Computed values

Crystal  Space group  Method  Result
monoclinic Ba₂InGa₃  Cm  r2SCAN meta-GGA  ε_2^inter(0.5 eV) 28; ε_2^inter(0.75 eV) 22; ε_2^inter(1 eV) 19; ε_2^inter(1.25 eV) 28; ε_2^inter(1.5 eV) 32; ε_2^inter(2 eV) 31
tetragonal Ca₂RhGa₁₂  P4/mmm  r2SCAN meta-GGA  ε_2^inter(0.5 eV) 48; ε_2^inter(0.75 eV) 41; ε_2^inter(1 eV) 34; ε_2^inter(1.25 eV) 29; ε_2^inter(1.5 eV) 27; ε_2^inter(2 eV) 28
orthorhombic zinc telluride  Cmcm  r2SCAN+rVV10  ε_2^inter(3 eV) 14; ε_2^inter(5 eV) 10
tetragonal Ba₂Zn₄In₃Ge  P-4m2  r2SCAN meta-GGA  ε_2^inter(3 eV) 14; ε_2^inter(5 eV) 5.4
tetragonal ScMg₂Ga₃  P4/mmm  r2SCAN meta-GGA  ε_2^inter(3 eV) 18; ε_2^inter(5 eV) 3.3
tetragonal TiNi₃Al₂  P4/mmm  r2SCAN meta-GGA  ε_2^inter(0.5 eV) 54; ε_2^inter(0.75 eV) 43; ε_2^inter(1 eV) 23; ε_2^inter(1.25 eV) 13; ε_2^inter(1.5 eV) 10; ε_2^inter(2 eV) 9.5
trigonal Ca₃Cu₄Sb₄  P-3m1  r2SCAN meta-GGA  ε_2^inter(3 eV) 12; ε_2^inter(5 eV) 8.2
tetragonal Sr₂Pd₄In₃Sn  P-4m2  r2SCAN meta-GGA  ε_2^inter(0.5 eV) 89; ε_2^inter(0.75 eV) 54; ε_2^inter(1 eV) 43; ε_2^inter(1.25 eV) 25; ε_2^inter(1.5 eV) 20; ε_2^inter(2 eV) 8.3
orthorhombic CaAg₁₀Zn₂  Fmmm  r2SCAN meta-GGA  ε_2^inter(3 eV) 2.3; ε_2^inter(5 eV) 4.2
SrLaAuZn  F-43m  r2SCAN meta-GGA  ε_2^inter(0.5 eV) 48; ε_2^inter(0.75 eV) 40; ε_2^inter(1 eV) 25; ε_2^inter(1.25 eV) 16; ε_2^inter(1.5 eV) 14; ε_2^inter(2 eV) 16
orthorhombic Ru₆GaAl₅  Immm  r2SCAN meta-GGA  ε_2^inter(3 eV) 12; ε_2^inter(5 eV) 5.6
rhombohedral YAu₄Zn₃  R-3m  r2SCAN meta-GGA  ε_2^inter(3 eV) 7.7; ε_2^inter(5 eV) 6.1
AuPbSb  P63mc  r2SCAN+rVV10  ε_2^inter(3 eV) 23; ε_2^inter(5 eV) 4.2
hexagonal ScCu₂In  P6₃/mmc  r2SCAN meta-GGA  ε_2^inter(0.5 eV) 71; ε_2^inter(0.75 eV) 38; ε_2^inter(1 eV) 25; ε_2^inter(1.25 eV) 19; ε_2^inter(1.5 eV) 11; ε_2^inter(2 eV) 15
tetragonal TlLaO  P4/nmm  r2SCAN meta-GGA  ε_2^inter(3 eV) 11; ε_2^inter(5 eV) 3.9
tetragonal CaFeRuB₂  I-4m2  r2SCAN meta-GGA  ε_2^inter(0.5 eV) 13; ε_2^inter(0.75 eV) 26; ε_2^inter(1 eV) 36; ε_2^inter(1.25 eV) 19; ε_2^inter(1.5 eV) 17; ε_2^inter(2 eV) 10
tetragonal VZnAl₂  I-4m2  r2SCAN meta-GGA  ε_2^inter(0.5 eV) 26; ε_2^inter(0.75 eV) 22; ε_2^inter(1 eV) 19; ε_2^inter(1.25 eV) 15; ε_2^inter(1.5 eV) 13; ε_2^inter(2 eV) 17
monoclinic Y₃Pd₇Ge₄  C2/m  r2SCAN meta-GGA  ε_2^inter(3 eV) 11; ε_2^inter(5 eV) 6.0
orthorhombic Sr₂IrB₁₀  Pbam  r2SCAN meta-GGA  ε_2^inter(0.5 eV) 21; ε_2^inter(0.75 eV) 10; ε_2^inter(1 eV) 7.0; ε_2^inter(1.25 eV) 6.0; ε_2^inter(1.5 eV) 4.5; ε_2^inter(2 eV) 9.6
tetragonal Ti₂FeNi₉  P4/mmm  r2SCAN meta-GGA  ε_2^inter(0.5 eV) 31; ε_2^inter(0.75 eV) 32; ε_2^inter(1 eV) 45; ε_2^inter(1.25 eV) 55; ε_2^inter(1.5 eV) 62; ε_2^inter(2 eV) 39
monoclinic Y₄SbPSe₂  P2/m  r2SCAN+rVV10  ε_2^inter(3 eV) 7.1; ε_2^inter(5 eV) 7.6
cubic ZrRuPtIn  F-43m  r2SCAN meta-GGA  ε_2^inter(3 eV) 18; ε_2^inter(5 eV) 10
orthorhombic Hf₃ZrCo  Cmmm  r2SCAN meta-GGA  ε_2^inter(0.5 eV) 72; ε_2^inter(0.75 eV) 49; ε_2^inter(1 eV) 39; ε_2^inter(1.25 eV) 31; ε_2^inter(1.5 eV) 26; ε_2^inter(2 eV) 23
Pd14AlSn  P4/mmm  r2SCAN meta-GGA  ε_2^inter(0.5 eV) 85; ε_2^inter(0.75 eV) 57; ε_2^inter(1 eV) 42; ε_2^inter(1.25 eV) 33; ε_2^inter(1.5 eV) 27; ε_2^inter(2 eV) 18
orthorhombic SrLaPd₂Ge₄  Amm2  r2SCAN meta-GGA  ε_2^inter(3 eV) 10; ε_2^inter(5 eV) 7.7
monoclinic Mg₇Cu₂Ga₂  C2/m  r2SCAN meta-GGA  ε_2^inter(0.5 eV) 133; ε_2^inter(0.75 eV) 92; ε_2^inter(1 eV) 75; ε_2^inter(1.25 eV) 56; ε_2^inter(1.5 eV) 38; ε_2^inter(2 eV) 21
RhPt6Cu  P4/mmm  r2SCAN meta-GGA  ε_2^inter(3 eV) 12; ε_2^inter(5 eV) 4.7
rhombohedral Sb₂Po₂S  R-3m  r2SCAN+rVV10  ε_2^inter(0.5 eV) 5.0; ε_2^inter(0.75 eV) 9.2; ε_2^inter(1 eV) 18; ε_2^inter(1.25 eV) 30; ε_2^inter(1.5 eV) 47; ε_2^inter(2 eV) 49
hexagonal CaMg₂In₃  P6₃/mmc  r2SCAN meta-GGA  ε_2^inter(3 eV) 7.6; ε_2^inter(5 eV) 2.6
tetragonal NbMo₄Ir₅  P4/mmm  r2SCAN meta-GGA  ε_2^inter(3 eV) 29; ε_2^inter(5 eV) 13
orthorhombic BaMg₅In₇  Imm2  r2SCAN meta-GGA  ε_2^inter(0.5 eV) 148; ε_2^inter(0.75 eV) 92; ε_2^inter(1 eV) 62; ε_2^inter(1.25 eV) 39; ε_2^inter(1.5 eV) 32; ε_2^inter(2 eV) 27
YAgGe2  P21/m  r2SCAN meta-GGA  ε_2^inter(3 eV) 17; ε_2^inter(5 eV) 8.3